formula & symmetry & system & functional & remark & result & experiment \\
\hline
Sc$_{5}$NiPd$_{2}$ & Pbam, #55 & - & r2SCAN meta-GGA & - & absorption of a small sphere in water (400 to 700 nm) 19 μm²/μm³; absorption of a small sphere in water (700 to 1350 nm) 6.1 μm²/μm³ & - \\
zinc tungstate & P2$_{1}$/c, #14 & free carriers (electrons) & r²SCAN with spin–orbit coupling & The undoped crystal's own electrons and holes change the coefficient by 10 μV/K or more up to 10¹⁸ per cm³ at 900 K, and the second set's often at heavier doping and lower temperature too. Those values hang on the gap, and on giving electrons and holes the same relaxation time. r2SCAN usually makes a gap too narrow. HSE06 gives these bands a gap of 2.03 eV & highest power factor over relaxation time (300 K) 8.7 ×10¹⁰ W/(m K² s); highest power factor over relaxation time (600 K) 21 ×10¹⁰ W/(m K² s); highest power factor over relaxation time (900 K) 31 ×10¹⁰ W/(m K² s) & - \\
La$_{2}$PdSn$_{3}$ & Cm, #8 & tin-119 Mössbauer spectra & r2SCAN meta-GGA & - & mean isomer shift against CaSnO3 or SnO2 2.04 mm/s & - \\
Ba$_{3}$Al$_{2}$O$_{6}$ & I4/mmm, #139 & - & HSE06 hybrid DFT & doubtful: it includes the strain energy of another functional's geometry & formation energy -2.88 eV per atom & Ba3Al2O6 (Pa-3): formation enthalpy = -845.58 kcal/mol (298 K) \\
Cu$_{2}$AuIn$_{2}$ & P3m1, #156 & - & r2SCAN meta-GGA & - & resistivity at 300 K 8.2 μΩ cm & - \\
germanium dioxide & I$\bar{4}$2d, #122 & 600 K & r2SCAN meta-GGA & - & lattice thermal conductivity 3.9 W/(m K); isotopically pure lattice thermal conductivity 4.0 W/(m K); lattice thermal conductivity in 100 nm grains 3.4 W/(m K); lattice thermal diffusivity 1.7 mm²/s; isochoric heat capacity 2.30 MJ/(m³ K); heat capacity weighted anharmonic linewidth percent of frequency 4.3 & - \\
Ag$_{2}$Zn$_{3}$F$_{8}$ & C2/m, #12 & vacancy on the zinc sublattice, 2a position with (x, y, z) = (0, 0, 0) & r²SCAN with HSE06 band edges & further charges may be stable & zero phonon line (electron capture at charge -1) 0.79 eV; relaxation energy (electron capture at charge -1) 1.20 eV; mean phonon energy (electron capture at charge -1) 44 meV; lower bound on the Huang Rhys factor (electron capture at charge -1) 27.6; classical barrier to nonradiative capture (electron capture at charge -1) 0.04 eV & - \\
Ta$_{2}$PdAuAl$_{2}$ & C2/m, #12 & - & SevenNet-l3i5 (machine-learned potential) & - & lowest optical phonon at the zone centre (negative if imaginary) 30.56 cm⁻¹ & - \\
Cs$_{2}$Pb(CO$_{3}$)$_{2}$ & R$\bar{3}$m, #166 & - & r2SCAN meta-GGA & - & electron mass (in the ab plane) 0.61 m_e; electron mass (along c) 1.4 m_e & - \\
Hf4AlPC2 & P-6m2 & - & r2SCAN meta-GGA & - & volume 15.9 Å³ per atom & - \\
Ni$_{6}$Cu$_{5}$Al & Immm, #71 & -2% uniaxial deformation along [010] & PET-OMat-S (machine-learned potential) & - & volume 11.3 Å³ per atom & - \\
Hf$_{3}$Pd$_{5}$ & P4/mmm, #123 & - & r2SCAN meta-GGA & - & formation energy -0.80 eV per atom & - \\
Pb3UO6 & Pnma & - & r²SCAN shifted to the HSE06 gap & - & refractive index at 589 nm (along a) 2.38; refractive index at 589 nm (along b) 2.29; refractive index at 589 nm (along c) 2.40 & - \\
La$_{3}$AuS$_{6}$ & P$\bar{1}$, #2 & - & r²SCAN+rVV10 & - & bulk over shear modulus 3.02; longitudinal sound speed 4.07 km/s; transverse sound speed 1.95 km/s; mean sound speed 2.19 km/s; Debye temperature 222 K; minimum lattice thermal conductivity 0.51 W/(m K) & - \\
LaAuIn$_{2}$ & I4/mmm, #139 & - & r2SCAN meta-GGA & - & states at Fermi level with spin-orbit coupling 0.47 per eV per atom & - \\
CeRu4P12 (cerium ruthenium phosphide) & No. 204 & at 300 K & r2SCAN meta-GGA & - & frequency below which heat is carried (50%) 107 cm-1; frequency below which heat is carried (90%) 212 cm-1 & - \\
chalcopyrite silver indium selenide & - & strontium-on-silver substitution, in the growth regime where the defect forms most readily & r²SCAN+rVV10 with HSE06 band edges & further charges may be stable & formation energy with Fermi level at valence band top (charge +1) 0.57 eV; formation energy with Fermi level at valence band top (charge 0) 1.49 eV & - \\
Y2Mg3Au2 & C2/m & - & r2SCAN meta-GGA & - & elastic constant (C44) 48.7 GPa; elastic constant (C55) 25.6 GPa; elastic constant (C66) 45.3 GPa; elastic constant (C15) -2.3 GPa; elastic constant (C25) -0.7 GPa; elastic constant (C35) 6.5 GPa & - \\
La$_{5}$Pb$_{3}$Sb & P6$_{3}$/mcm, #193 & - & r2SCAN meta-GGA & - & states at the Fermi level per eV per atom of its element (La 5d) 0.40; states at the Fermi level per eV per atom of its element (La 4f) 0.029; states at the Fermi level per eV per atom of its element (Pb 6s) 0.005; states at the Fermi level per eV per atom of its element (Pb 6p) 0.069; states at the Fermi level per eV per atom of its element (Sb 5s) 0.002; states at the Fermi level per eV per atom of its element (Sb 5p) 0.13 & - \\
CaIrO$_{4}$ & P2$_{1}$, #4 & - & r2SCAN meta-GGA & - & rms displacement along one axis at 0 K (Ca) 0.050 Å; rms displacement along one axis at 0 K (Ir) 0.026 Å; rms displacement along one axis at 0 K (O) 0.056 Å & - \\
Zr$_{12}$In$_{3}$Sb & Pmmm, #47 & - & r2SCAN meta-GGA & - & electrons per atom (filled shells, Sb 5s) 1.5; band centre from the Fermi level (filled shells, Sb 5s) -10.40 eV; electrons per atom (filled shells, Sb 5p) 3.6; band centre from the Fermi level (filled shells, Sb 5p) -3.89 eV & - \\
MoSeS & P-3m1 & F on S's site & HSE06 hybrid DFT & - & transition level above valence band (+1/0) 0.48 eV; transition level below conduction band (+1/0) 0.79 eV & - \\
Cs$_{3}$CrO$_{4}$ & C2, #5 & - & HSE06 hybrid DFT & - & sizes of the largest moments within atomic spheres (Cr) 0.78 μB & - \\
Ba$_{2}$Pd$_{4}$GaSb$_{3}$ & P$\bar{4}$m2, #115 & - & r2SCAN meta-GGA & - & quadrupole coupling size (Ga) 9.13 MHz; highest NQR line (Ga) 4.57 MHz & - \\